{"formula": "Sr2HfPbO6", "sg": "P4/mmm", "xc": "GGA-PBE", "formation energy [eV/atom]": -2.49}
{"formula": "Gd2 Pd3 Rh1 Sn2", "sg": "R3m", "xc": "GGA-PBE", "theoretical band gap [eV]": 0.00}
{"formula": "La2SeS2", "sg": "P-3m1", "case": "compare: structure", "xc": "PBEsol against the same structure", "energy in PBEsol above the lower structure in its try's report [meV per atom]": 33}
{"formula": "Al1 Li3 Te3", "sg": "C2221", "case": "V_{Li} defect", "xc": "the study of a defect (r2SCAN+rVV10, against HSE06's band edges, with one trapped carrier's self-interaction removed)", "defect's formation energy in mid-gap, under the growth that favours it [eV]": -0.33}
{"formula": "Bi2 Li4 Sr1", "sg": "R-3m", "xc": "r2SCAN meta-GGA", "density [g/cm³]": 5.14, "energy above competing phases [meV/atom]": -5, "cohesive energy [eV/atom]": 2.61}
{"formula": "PbIn2Se4", "sg": "Cccm", "xc": "an optimally tuned hybrid (PBE-based)", "tuned share of exact exchange at short range [%]": 26.5, "spread of the Wannier function that it's tuned on [Å²]": 4.16}
{"formula": "Li3RuRh", "sg": "R3m", "xc": "r2SCAN meta-GGA", "density [g/cm³]": 5.33, "cohesive energy [eV/atom]": 3.28, "states at Fermi level [per eV per atom]": 0.56}
{"formula": "B1 F7 Mn2", "sg": "C2", "xc": "r2SCAN+U+rVV10", "formation energy [eV/atom]": -2.97}
{"formula": "N3 Ta1 Ti1", "sg": "R3c", "xc": "r2SCAN meta-GGA", "density [g/cm³]": 8.17, "cohesive energy [eV/atom]": 6.74}
{"formula": "rocksalt ScN", "sg": "Fm-3m", "case": "+2.4% uniaxial strain along [110], other dimensions held", "xc": "PET-MAD-S 1.6 (machine-learned potential)", "energy relative to the unstrained cell [meV/atom]": 7.991, "uniaxial stress, positive in tension [GPa]": 9.360}
{"formula": "Cr1 Fe2 O4", "sg": "Imma", "xc": "r2SCAN+U", "largest atomic moment [μB]": 3.98, "magnetisation [T]": 0.31, "lead of parallel spins over the best other order [meV per magnetic atom]": -77, "measured": "Cr1 Fe2 O4 (spinel, Fd-3m): saturation moment per atom = 0.343 μB"}
{"formula": "Co1 Li2 Ni1 O4", "sg": "P-1", "case": "double counting: fixed, kelvin: 600", "xc": "PBEsol+DMFT at 600 K with a fixed double counting, paramagnetic", "paramagnet's largest lasting local moment along one axis by DMFT [μB]": 1.1, "largest instantaneous local moment along one axis by DMFT [μB]": 1.43}